Simulation summary

When Co8Mn4Ge3Si (R-3m, #166) is calculated with r2SCAN, the dNN(Mn–Co) is 2.39 angstrom, the dNN(Co–Si) is 2.40 angstrom and the dNN(Co–Ge) is 2.45 angstrom. We ran r2SCAN on Li2PtP (R3m) and found that its dNN(Pt–P) is 2.32 angstrom, its dNN(Li–P) is 2.69 angstrom and its dNN(Li–Pt) is 2.70 angstrom. When Co3Sc2Ge5 (Cmc21, #36) is calculated with r2SCAN, the dNN(Co–Ge) is 2.28 angstrom, the dNN(Sc–Co) is 2.58 angstrom and the dNN(Sc–Ge) is 2.76 angstrom. We ran r2SCAN on NiCuTe3 (Cmc21, #36) and found that its dNN(Ni–Te) is 2.62 angstrom and its dNN(Cu–Te) is 2.66 angstrom. When VMnF5 (C2/c, #15) is calculated with r2SCAN+U, the dNN(V–F) is 1.90 angstrom and the dNN(Mn–F) is 2.04 angstrom. When BaPdInSi2 (I4mm) is calculated with r2SCAN, the dNN(Pd–Si) is 2.47 angstrom, the dNN(In–Si) is 2.80 angstrom and the dNN(Ba–In) is 3.43 angstrom. We ran r2SCAN+rVV10 on C6H7ClN2O2 (P-1, #2) and found that its dNN(H–Cl) is 2.01 angstrom. We ran r2SCAN+U on Co3CdP8O24 (C2, #5) and found that its dNN(P–O) is 1.47 angstrom, its dNN(Co–O) is 2.03 angstrom and its dNN(Cd–O) is 2.18 angstrom. We ran r2SCAN on AuSc4GeC2 (P-6m2, #187) and found that its dNN(Sc–C) is 2.27 angstrom, its dNN(Sc–Au) is 2.92 angstrom and its dNN(Sc–Ge) is 2.94 angstrom. We ran r2SCAN+rVV10 on YbAgCs2Cl6 (Fm-3m, #225) and found that its dNN(Yb–Cl) is 2.59 angstrom, its dNN(Ag–Cl) is 2.68 angstrom and its dNN(Cs–Cl) is 3.73 angstrom. We ran r2SCAN on GaCo2 (Pnma, #62) and found that its dNN(Co–Ga) is 2.49 angstrom. We ran r2SCAN on Pd3NiTi2HfAs4 (Pm, #6) and found that its dNN(Ni–As) is 2.39 angstrom, its dNN(Pd–As) is 2.43 angstrom, its dNN(Ti–As) is 2.51 angstrom and its dNN(Hf–As) is 2.66 angstrom. When MgCuGe2O6 (C2/c, #15) is calculated with r2SCAN+U, the dNN(Ge–O) is 1.73 angstrom, the dNN(Cu–O) is 1.92 angstrom and the dNN(Mg–O) is 2.04 angstrom. We ran r2SCAN+U+rVV10 on CrTl2KBr6 (R-3, #148) and found that its dNN(Cr–Br) is 2.52 angstrom, its dNN(K–Br) is 3.16 angstrom and its dNN(Tl–Br) is 3.34 angstrom. When Cu2Zr2GeSiAs2 (P-4m2, #115) is calculated with r2SCAN, the dNN(Cu–As) is 2.50 angstrom, the dNN(Ge–Si) is 2.60 angstrom and the dNN(Zr–As) is 2.78 angstrom. We ran r2SCAN on BiZnAu4 (P4/mmm, #123) and found that its dNN(Au–Zn) is 2.73 angstrom, its closest Au–Au contact distance is 2.85 angstrom and its dNN(Au–Bi) is 3.17 angstrom. We ran r2SCAN+rVV10 on SnZnAs2 (R3m, #160) and found that its dNN(Zn–As) is 2.43 angstrom and its dNN(Sn–As) is 2.56 angstrom. We ran r2SCAN on Rh4Sc11 (Fm-3m, #225) and found that its dNN(Sc–Rh) is 2.63 angstrom. When NpAcLaN4 (I4mm, #107) is calculated with r2SCAN, the dNN(Np–N) is 2.12 angstrom, the dNN(La–N) is 2.40 angstrom and the dNN(Ac–N) is 2.47 angstrom. We ran r2SCAN on SnRh6Mn (P4/mmm, #123) and found that its dNN(Mn–Rh) is 2.67 angstrom, its closest Rh–Rh contact distance is 2.67 angstrom and its dNN(Rh–Sn) is 2.74 angstrom. When Ca2NiPd2 (Immm) is calculated with r2SCAN, the dNN(Ni–Pd) is 2.53 angstrom and the dNN(Ca–Pd) is 2.95 angstrom. When Al3Ca2 (Fdd2, #43) is calculated with r2SCAN, the closest Al–Al contact distance is 2.66 angstrom and the dNN(Ca–Al) is 3.13 angstrom. We ran r2SCAN on ZrTaB2 (Amm2) and found that its closest B–B contact distance is 1.86 angstrom, its dNN(Ta–B) is 2.40 angstrom and its dNN(Zr–B) is 2.50 angstrom. We ran r2SCAN on Pt9Mn2W (P4/mmm, #123) and found that its dNN(Mn–Pt) is 2.73 angstrom, its closest Pt–Pt contact distance is 2.74 angstrom and its dNN(W–Pt) is 2.74 angstrom.